First-principles data

Task: estimate the r2SCAN+rVV10 result for Fr2AgAmCl6 (space group Fm-3m).
Answer: energy above hull 0.0 meV/atom, density 5.35 g/cm³ and formation energy with spin-orbit coupling -2.074 eV/atom

Q: What does r2SCAN+rVV10 give for Nb2SiSe4 (space group P21/c)?
A: The energy above hull is 0.0 meV/atom, the cohesive energy is 5.07 eV/atom and the density is 5.84 g/cm³.

Q: What does r²SCAN give for Ba1 Mo2 O12 P2 (space group P2$_{1}$/c)?
A: The energy above hull is 0.0 meV/atom, the cohesive energy is 5.64 eV/atom and the density is 4.22 g/cm³.

Task: estimate the r2SCAN+rVV10 result for Li2 Rb2 Se4 Ti1 (space group P4$_{2}$/mcm).
Answer: energy above hull 0.0 meV/atom, cohesive energy 3.76 eV/atom and density 3.65 g/cm³

Q: What does r²SCAN give for As2 Ca1 Cd1 Na2 (space group Pmc2$_{1}$)?
A: The energy above hull is 0.0 meV/atom, the cohesive energy is 2.67 eV/atom and the density is 4.10 g/cm³.

Task: estimate the r²SCAN result for RbHB2P2O9 (space group P21/c).
Answer: energy above hull 0.0 meV/atom, cohesive energy 5.55 eV/atom and density 2.88 g/cm³
Experiment gives RbHB2P2O9 (monoclinic) a density of 2.887 g/cm³ (calculated from X-ray cell).

Q: What does r²SCAN give for Ag2 Mn3 O12 V3 (space group C2/c)?
A: The energy above hull is 36 meV/atom, the cohesive energy is 5.26 eV/atom and the density is 4.94 g/cm³.

Task: estimate the r²SCAN result for Pd2 Sn2 Ta1 Y1 (space group Pmn2$_{1}$).
Answer: energy above hull 45 meV/atom, cohesive energy 5.10 eV/atom, density 9.17 g/cm³ and formation energy with spin-orbit coupling -0.631 eV/atom

Q: What does r2SCAN+U give for Ni4 O5 Zn1 (space group C2/m)?
A: The energy above hull is 25 meV/atom and the density is 6.81 g/cm³.

Task: estimate the r²SCAN result for anhydrite (calcium sulfate).
Answer: energy above hull 0.0 meV/atom, cohesive energy 5.13 eV/atom and density 2.97 g/cm³
Experiment gives it a cohesive energy of 2887.8 kJ/mol, or 4.9883 eV per atom (298 K, enthalpy of atomisation at 298.15 K) and a density of 2.96 g/cm³ (CaSO4 II (anhydrite)).

Task: estimate the r2SCAN+rVV10 result for Bi1 Cs3 Se6 Y2 (space group C2/m).
Answer: energy above hull 0.0 meV/atom, cohesive energy 4.15 eV/atom, density 5.36 g/cm³ and formation energy with spin-orbit coupling -1.646 eV/atom

Q: What does r²SCAN give for Ca3 La2 Si4 (space group P2$_{1}$/c)?
A: The energy above hull is 6 meV/atom, the cohesive energy is 4.36 eV/atom and the density is 3.59 g/cm³.

Task: estimate the r²SCAN result for TlOsF6 (space group R-3m).
Answer: energy above hull 30 meV/atom, cohesive energy 4.01 eV/atom, density 6.25 g/cm³ and formation energy with spin-orbit coupling -2.051 eV/atom

Q: What does r2SCAN+rVV10 give for Ba6P3ICl2 (space group C2/m)?
A: The energy above hull is 17 meV/atom, the cohesive energy is 4.22 eV/atom, the density is 4.20 g/cm³ and the formation energy with spin-orbit coupling is -1.882 eV/atom.

Q: What does r²SCAN give for lead(IV) sulfide (space group I4/mcm)?
A: The energy above hull is 45 meV/atom, the cohesive energy is 3.31 eV/atom, the density is 6.30 g/cm³ and the formation energy with spin-orbit coupling is -0.318 eV/atom.

Q: What does r²SCAN give for Ac1 N2 Nb1 O1 (space group P4mm)?
A: The energy above hull is 0.0 meV/atom, the cohesive energy is 6.52 eV/atom, the density is 8.63 g/cm³ and the formation energy with spin-orbit coupling is -2.044 eV/atom.

Task: estimate the r2SCAN+rVV10 result for Cl1 F3 Re1 (space group P$\bar{1}$).
Answer: energy above hull 1 meV/atom, cohesive energy 4.33 eV/atom, density 5.46 g/cm³ and formation energy with spin-orbit coupling -1.919 eV/atom

Task: estimate the r²SCAN result for C1 K2 O7 P1 Y1 (space group P2$_{1}$/m).
Answer: energy above hull 54 meV/atom, cohesive energy 5.62 eV/atom and density 2.68 g/cm³

Q: What does r2SCAN+rVV10 give for C$_{8}$H$_{20}$AuClN$_{4}$O$_{2}$ (space group C2/c)?
A: The energy above hull is 162 meV/atom, the cohesive energy is 4.13 eV/atom, the density is 2.29 g/cm³ and the formation energy with spin-orbit coupling is -0.285 eV/atom.

Task: estimate the r2SCAN+U result for Ca2 Ir1 Ni1 O6 (space group P2$_{1}$/c).
Answer: energy above hull 0.0 meV/atom, density 6.25 g/cm³ and formation energy with spin-orbit coupling -2.034 eV/atom

Task: estimate the r²SCAN result for silver chromium disulfide (space group R$\bar{3}$m).
Answer: energy above hull 0.0 meV/atom, cohesive energy 3.81 eV/atom and density 4.75 g/cm³

Task: estimate the r2SCAN+rVV10 result for SrPtBr6 (space group C2/c).
Answer: energy above hull 0.0 meV/atom, cohesive energy 3.25 eV/atom, density 5.40 g/cm³ and formation energy with spin-orbit coupling -1.129 eV/atom

Task: estimate the r²SCAN result for Rb2LaReN4 (space group I-4).
Answer: energy above hull 0.0 meV/atom, cohesive energy 4.76 eV/atom, density 5.34 g/cm³ and formation energy with spin-orbit coupling -0.740 eV/atom

Q: What does r2SCAN+rVV10 give for Ag1 Gd1 Se2 (space group I4$_{1}$md)?
A: The energy above hull is 38 meV/atom, the cohesive energy is 4.58 eV/atom and the density is 7.14 g/cm³.
In experiments on Ag1 Gd1 Se2 (tetragonal, AgYbS2 type, I41md), the density is 7.03 g/cm³ (X-ray).

Task: estimate the r2SCAN+rVV10 result for Br6 Li1 Tl2 Y1 (space group P2$_{1}$/c).
Answer: energy above hull 16 meV/atom, cohesive energy 3.56 eV/atom, density 5.37 g/cm³ and formation energy with spin-orbit coupling -1.561 eV/atom

Task: estimate the r2SCAN+rVV10 result for C$_{6}$H$_{10}$N$_{3}$O$_{11}$P$_{2}$Tb (space group C2/c) (remark: 4f levels left out).
Answer: energy above hull 304 meV/atom and density 2.55 g/cm³

Q: What does r2SCAN+U give for Fe4(PO4)3(OH)3 (space group C2/c)?
A: The energy above hull is 0.0 meV/atom and the density is 3.50 g/cm³.

Q: What does r²SCAN give for Ba1 F1 O4 Re1 (space group C2/m)?
A: The energy above hull is 80 meV/atom, the cohesive energy is 5.67 eV/atom, the density is 4.69 g/cm³ and the formation energy with spin-orbit coupling is -2.539 eV/atom.

Task: estimate the r2SCAN+rVV10 result for CaS$_{2}$O$_{3}$·6H$_{2}$O (space group P$\bar{1}$).
Answer: energy above hull 12 meV/atom, cohesive energy 3.88 eV/atom and density 1.98 g/cm³
Experiment gives it a density of 1.87 g/cm³ (298 K).

Q: What does r2SCAN+rVV10 give for Rb2BaNpS4 (space group P2/m)?
A: The energy above hull is 37 meV/atom, the cohesive energy is 4.51 eV/atom, the density is 4.54 g/cm³ and the formation energy with spin-orbit coupling is -1.883 eV/atom.

Q: What does r²SCAN give for BaLaAgO3 (space group P21/m)?
A: The energy above hull is 47 meV/atom, the cohesive energy is 5.40 eV/atom and the density is 5.85 g/cm³.

Task: estimate the r²SCAN result for AuVS2 (space group P63/mmc).
Answer: energy above hull 0.0 meV/atom, cohesive energy 4.34 eV/atom, density 7.55 g/cm³ and formation energy with spin-orbit coupling -0.828 eV/atom